Mg3CdSe4 (space group Cm, No. 8); PET-OMAD-S (machine-learned potential); B0 46 GPa
Dy3Si2O6Cl5 (space group C2/m, No. 12); r2SCAN; energy separation ΔE to the next valence band 0.01 eV
Mg3Cd2HgS6 (space group Cm, No. 8), Ga-for-Cd substitution (site 2 of 2), 1/6 substitution; HSE06; calculated largest gap near EF 2.269 eV; calculated energy separation between the highest filled and lowest empty states 0.000 eV
HgZn5S6 (space group P3m1, No. 156); vdW-DF-C09; calculated largest gap near EF 1.098 eV; calculated energy separation between the highest filled and lowest empty states 1.098 eV
RBBF (RbBe2(BO3)F2) (space group R32, No. 155); r2SCAN; Rb-projected ⟨ωph⟩ 79 cm^-1; Be-projected ⟨ωph⟩ 704 cm^-1; B-projected ⟨ωph⟩ 938 cm^-1; O-projected ⟨ωph⟩ 571 cm^-1; F-projected ⟨ωph⟩ 276 cm^-1
AlB5P5As (space group Pm, No. 6); GFN1-xTB (tight binding); softest optical mode frequency at q = 0 (negative if unstable) -57.29 cm^-1
Zn2GaSbO6 (space group R3, No. 146); r2SCAN; ωLO,max 725 cm^-1
CsNaS (space group P4/nmm), electrons; r2SCAN + spin-orbit coupling; thermoelectric power at room temperature and a carrier density of 1e+18 cm⁻³ -479 uV/K; thermoelectric power at room temperature and a carrier density of 1e+19 cm⁻³ -284 uV/K; thermoelectric power at room temperature and a carrier density of 1e+20 cm⁻³ -118 uV/K; thermoelectric power at room temperature and a carrier density of 1e+21 cm⁻³ -25 uV/K